Simulation summary

r²SCAN+rVV10 shifted to the HSE06 gap run on InSI [Pmmn] finished: long-wavelength refractive index = 2.41, ε_inf = 5.80, refractive index at 589 nm = 2.58, long-wavelength birefringence = 0.074, Δn(589 nm) = 0.084, photon energy at which the direct absorption coefficient reaches 1 μm⁻¹ = 2.91 eV
PBEsol+DMFT run on VRuCu2 [P4/mmm] finished: largest local d moment surviving at long times in the paramagnet = 0.457 Bohr magnetons, max. instantaneous d moment = 1.918 Bohr magnetons, quasiparticle mass renormalisation = 1.356